Simulation summary

Sc3Ru2C3 (Cmcm, #63)
functional: r2SCAN meta-GGA
magnetic moment: 0.00 μB/formula unit

BaCaP4O12 (P21/c, #14)
functional: r²SCAN+rVV10
total magnetic moment: 0.00 μB/formula unit

Fe2STe (P21/m)
functional: PBE+D3(BJ)
remark: doubtful; another spin order may be lower
total magnetic moment: 1.01 μB/formula unit

Mg2CoMn3O6 (C2/m, #12)
functional: r²SCAN+U
net moment per formula unit: 0.00 μB

CaAgSb (Pnma, #62)
functional: DFT (PBE)
net magnetic moment: 0.00 μB/formula unit

CaVIrGe2 (I-4m2)
functional: r2SCAN meta-GGA
remark: another spin order may be lower
magnetic moment: 1.38 μB/formula unit

Ca6Rh (P-31m)
functional: r²SCAN+rVV10
magnetic moment: 0.00 μB per formula unit

In3HfO6 (R-3, #148)
functional: r2SCAN meta-GGA
total spin moment: 0.00 μB/formula unit